DFT results

| Formula | Symmetry | Functional | Remark | Result |
|---|---|---|---|---|
| 3C-Ag(111)/ilmenite-type CaSnO3(0001) | - | r²SCAN+rVV10 | this method failed a lab check: work of separation | work of separation per unit area 0.623 J/m2 |
| Ti-Co-In compound Ti2Co2In | Immm | r²SCAN | - | MFA critical temperature Tc 629 K; Weiss temperature θW 445 K |